Computed values

Sr8Sb5Br [I-4, no. 82] by r²SCAN+rVV10 shifted to the HSE06 gap → n(0) 2.87, optical dielectric constant 8.24, refractive index n (λ = 589 nm) 3.88, long-wavelength birefringence 0.052, double refraction for 589 nm light 0.016, energy at which direct absorption first reaches 1 per micrometre 1.81 eV
CoSeO3·H2O [P21/c, no. 14] by r²SCAN+U+rVV10 shifted to the HSE06 gap → n(0) 1.82, optical dielectric constant 3.30, refractive index n (λ = 589 nm) 1.85, long-wavelength birefringence 0.150, double refraction for 589 nm light 0.160, νd 37
Co2P2O7 [P-1] by r²SCAN+U shifted to the HSE06 gap → n(0) 1.73, optical dielectric constant 2.98, refractive index n (λ = 589 nm) 1.74, long-wavelength birefringence 0.025, double refraction for 589 nm light 0.027, νd 59
Na4Ba2SrAs4 [Immm] by r²SCAN+rVV10 shifted to the HSE06 gap → n(0) 2.84, optical dielectric constant 8.04, refractive index n (λ = 589 nm) 3.11, long-wavelength birefringence 0.150, double refraction for 589 nm light 0.216, energy at which direct absorption first reaches 1 per micrometre 0.94 eV